Computed values

rev-vdW-DF2 run on trigonal V2SnPtSe8 [P3m1] finished: unit-cell volume (12 atoms) = 265.0 Å³